Li4Sc3SbS8 in R-3m, #166 was studied in r²SCAN, where its effective mass of electrons equals 0.84 mₑ.

Within HSE, MgGeP2 in I-42d, #122 (+3% equibiaxial strain in (001)) is found to have an effective mass of electrons of 0.36 mₑ.

Within r2SCAN+rVV10, C10H8N4S in P3221 is found to have an effective mass of electrons of 7.60 mₑ.

MgHfSi2O7 in C2 was studied in r²SCAN, where its effective mass of electrons equals 0.70 mₑ.

Within r2SCAN+rVV10, Ba3Sr3As4P2 in P-62m is found to have an effective mass of electrons of 0.22 mₑ.

RaSeS2 in P-421m, #113 was studied in r2SCAN+rVV10, where its effective mass of electrons equals 0.82 mₑ.

Within r2SCAN+rVV10, K3TlIn2Cl6 in C2/m, #12 is found to have an effective mass of electrons of 0.51 mₑ.

NaAg3SiSe4 in P-43m was studied in MS1 (remark: doubtful), where its effective mass of electrons equals 0.48 mₑ.

Within r2SCAN+U, InMoO4 in Cmmm, #65 is found to have an effective mass of electrons of 1.70 mₑ.

Within GGA-PBEsol, Li2HgSiS2Se2 in Fmm2, #42 is found to have an effective mass of electrons of 0.20 mₑ.

Bi2ScAlO6 in P21/c was studied in r²SCAN, where its effective mass of electrons equals 0.66 mₑ.

C5H5Cl3Ti in P21/m, #11 was studied in rVV10 (remark: doubtful), where its effective mass of electrons equals 3.96 mₑ.